Computed values

| Compound | Space group | Functional | Remark | Total spin moment [μB per formula unit] |
|---|---|---|---|---|
| InAg3Mg2La3 | Amm2 | r2SCAN | - | 0.00 |
| USeAs | P4/nmm | WC | - | 2.26 |
| LiGeBO3 | P-3 | HSE06 | - | 0.00 |
| Cr4Zn2CS | P-3m1 | PBEsol | not the ground state | 2.30 |
| BiAg2Li4Sb | P-4m2 | r²SCAN+rVV10 | - | 0.00 |
| BaNi4O8 | R-3m | PBEsol | other calculations of this phase find no net moment | 1.99 |
| ZnAuPr | Pnma | r²SCAN+rVV10 | 4f moments left out | 0.00 |
| PtY2LiO6 | P21/c | r2SCAN | - | 0.00 |
| Fe2NiTlCl8 | Cm | r²SCAN+U+rVV10 | - | 7.00 |
| PtPo2 | P-3m1 | r²SCAN+D4 | - | 0.00 |
| CoLiF4 | P21/c | r²SCAN+U | - | 0.00 |
| Ac2BrF5 | P-3 | r2SCAN | - | 0.00 |
| cubic iron(II,III) oxide | - | MS-PBEl | - | 4.00 |
| L12 Fe3Ge | - | PBEsol | - | 6.26 |
| actinium oxybromide | P4/nmm | rev-vdW-DF2 | - | 0.00 |
| ErKO2 | R-3m | PBEsol | other calculations of this phase find no net moment | 3.0 |